Simulation summary

r2SCAN meta-GGA gives VAlCa2O6 (space group C2/m, no. 12) a static permittivity of 43.3. r2SCAN meta-GGA gives wurtzite-stannite Cu2CdGeS4 (space group Pmn21) a static permittivity of 10.3. DFT (PBEsol) gives InSc4GaN6 (space group P3m1, no. 156) (remark: doubtful) a static permittivity of 50.7. DFT (PBEsol) predicts that CsSiS3 (space group P-1, no. 2) (ε_[100] = +1.5%, uniaxial) has a static permittivity of 8.7. r2SCAN meta-GGA gives zinc-blende gallium(III) phosphide a static permittivity of 11.4. Experimentally, it has a static permittivity of 11 (cubic). r2SCAN meta-GGA gives PbSO3 (space group P21/m) a static permittivity of 35.0. When PbSO3 (phase not stated) is measured, the static permittivity is 17.9. AM05 predicts that Na2BrCl (space group Cmmm, no. 65) has a static permittivity of 3.9. r2SCAN+U and HSE06 predicts that CaLaFeCrO6 (space group Pc) has a static permittivity of 42.3. r2SCAN+U and PBEsol+U predicts that NiMgAgF6 (space group C2/c, no. 15) has a static permittivity of 6.5. r2SCAN, with HSE06's ε∞ predicts that AlTa2O6 (space group P42/mnm) has a static permittivity of 25.3. r2SCAN meta-GGA predicts that AlScLa2S6 (space group P21/c, no. 14) has a static permittivity of 21.8. r2SCAN and r2SCAN+rVV10 predicts that Sr3SiO (space group Imma, no. 74) has a static permittivity of 29.3. r2SCAN meta-GGA gives LaNbO4 (lanthanum niobate) (space group P2/c, no. 13) a static permittivity of 17.6. Experiment gives LaNbO4 (phase not stated) a static permittivity of 19.3 (ceramic, sintered at 1250 C). r2SCAN+U and HSE06 gives CrAsO4 (chromium(III) arsenate) (space group Cmmm, no. 65) a static permittivity of 12.0. r2SCAN+U gives V5Nb3O20 (space group P1, no. 1) a static permittivity of 44.0. DFT (PBEsol) gives NaNCO (space group R3m, no. 160) (biaxially strained by -2.4% in the (0001) plane) a static permittivity of 4.3. r2SCAN meta-GGA predicts that BaSr3Mg2As4 (space group Cm) (on the lattice of BaSr3Mg2P4) has a static permittivity of 13.3. PBEsol+U predicts that WCuO3F2 (space group P21/m, no. 11) has a static permittivity of 13.9. r2SCAN meta-GGA predicts that BaSi6N8O (space group Imm2, no. 44) (pressurized to 9 GPa) has a static permittivity of 10.9. r2SCAN meta-GGA gives ZnBa2O3 (space group C2/c, no. 15) a static permittivity of 18.7. r2SCAN meta-GGA gives Cd2MgO3 (space group Cc, no. 9) a static permittivity of 8.7. DFT (PBEsol) predicts that LiRbCsSb (space group P21/m, no. 11) (remark: doubtful) has a static permittivity of 12.1. r2SCAN and PBEsol+U predicts that MnLa6Ge2S14 (space group P3, no. 143) has a static permittivity of 17.4. DFT (PBEsol) gives PdZrBa2O6 (space group Fm-3m, no. 225) (remark: doubtful) a static permittivity of 23.9. r2SCAN+U and HSE06 predicts that MnCoMg6O8 (space group P4/mmm, no. 123) has a static permittivity of 11.3. r2SCAN meta-GGA predicts that KYP4O12 (potassium yttrium polyphosphate) (space group P21, no. 4) has a static permittivity of 6.8. r2SCAN+U and HSE06 gives BaFe2P2O8 (space group P1, no. 1) a static permittivity of 10.0. r2SCAN meta-GGA predicts that InI (indium(I) iodide) (space group Cmcm, no. 63) has a static permittivity of 49.8. As measured, InI (Cmcm) has a static permittivity of 26 (orthorhombic, 298 K).